WC run on TaPt2Ni in I4/mmm finished: unit cell volume (8 atoms) = 115.3 Å³
HISS run on RuCo2GeSi2 in P4mm finished: unit cell volume = 68.70 Å³, number of formula units Z = 1
PET-OMat-S (machine-learned potential) run on UCu2As2 in P-3m1 finished: unit cell volume = 93.69 Å³, number of atoms in the cell = 5, volume per atom = 18.74 Å³
PET-OMat-S (machine-learned potential) run on Co4CN in Fdd2 finished: unit cell volume = 439.1 Å³, number of atoms in the cell = 48, volume per atom = 9.149 Å³
PBE+D3(BJ) run on ZrGeTe in P4/nmm finished: unit cell volume (6 atoms) = 126.7 Å³, volume per atom = 21.12 Å³
DFT-PBEsol run on CdPbHg6Se8 in Pm finished: unit cell volume = 480.0 Å³, number of formula units Z = 1
LDA+U run on Na2Hf2O5 in C2/m finished: unit cell volume (Z = 2) = 279.0 Å³, volume per atom = 15.50 Å³
OFR2 run on NbMnIrAl in F-43m finished: unit cell volume (Z = 4) = 222.9 Å³
DFT-r2SCAN run on Zr3Rh4P4 in Immm finished: unit cell volume (22 atoms) = 332.9 Å³, volume per atom = 15.13 Å³
DFT-r2SCAN run on Ti3CO2 in Fddd finished: unit cell volume (Z = 16) = 953.3 Å³
r2SCAN+rVV10 run on La3Mn4As3O4 in P4/mmm finished: unit cell volume (Z = 1) = 261.1 Å³, volume per atom = 18.65 Å³
DFT-PBE run on BaSrZrTiO6 in F-43m finished: unit cell volume = 553.2 Å³, number of formula units Z = 4
DFT-PBEsol run on Lu2Rh5B4 in Fmmm finished: unit cell volume = 570.5 Å³, number of formula units Z = 4
PET-MAD-S 1.6 (machine-learned potential) run on ScTiAs2 in C2/m finished: unit cell volume = 610.9 Å³, number of formula units Z = 8, volume per atom = 19.09 Å³
MS1 run on LuInB2O6 in R-3 finished: unit cell volume (hexagonal axes, Z = 3) = 331.0 Å³, volume per atom = 11.03 Å³
CHGNet 0.3.0+D3(BJ) (machine-learned potential) run on silver cobaltite in R-3m finished: unit cell volume (hexagonal axes, Z = 3) = 132.6 Å³
vdW-DF run on Hf3STe5 in P3m1 finished: unit cell volume (Z = 1) = 292.1 Å³, volume per atom = 32.45 Å³
PET-OMat-S+D3(BJ) (machine-learned potential) run on Li2ZrTeO6 in R3 finished: unit cell volume (hexagonal axes, 30 atoms) = 322.8 Å³
optB86b-vdW run on Bi2Ge2S5 in P-3m1 finished: unit cell volume = 209.9 Å³, number of atoms in the cell = 9
DFT-PBE run on ordered Cs2PbSn0.5Ge0.5I6 in Pm finished: unit cell volume = 954.5 Å³, number of atoms in the cell = 20
HSE06+D3 run on Al2TeSBr2 in P-1 finished: unit cell volume = 376.4 Å³, number of formula units Z = 2, volume per atom = 31.37 Å³
PET-MAD-S 1.6 (machine-learned potential) run on ZrSi3Ge4 in P3m1 finished: unit cell volume = 184.8 Å³, number of atoms in the cell = 8
DFT-r2SCAN run on MgNi in Fd-3m finished: unit cell volume (96 atoms) = 1417 Å³
DFT-PBE run on ScMn3Ga7 in C2 finished: unit cell volume (44 atoms) = 708.0 Å³
DFT-PBEsol run on In3Ga3As2Sb4 in Pmm2 finished: unit cell volume (12 atoms) = 352.7 Å³
DFT-r2SCAN run on CaFe4N4 in I4/m finished: unit cell volume (18 atoms) = 200.9 Å³
optB88-vdW run on VWC2 in Pmm2 finished: unit cell volume = 39.92 Å³, number of atoms in the cell = 4
DFT-r2SCAN run on NaSi2As2 in C2/m finished: unit cell volume (Z = 4) = 470.0 Å³
MACE-MPA-0 (machine-learned potential) run on TaRu2In in Fm-3m finished: unit cell volume (16 atoms) = 257.2 Å³, volume per atom = 16.08 Å³
MACE-MPA-0 (machine-learned potential) run on YPtPdIn in P6_3mc finished: unit cell volume = 166.6 Å³, number of formula units Z = 2
DFT-PBEsol run on Zr2ScNi3 in Immm finished: unit cell volume (Z = 2) = 190.3 Å³
DFT-r2SCAN run on CmMoO4Cl in Pc finished: unit cell volume (28 atoms) = 430.4 Å³, volume per atom = 15.37 Å³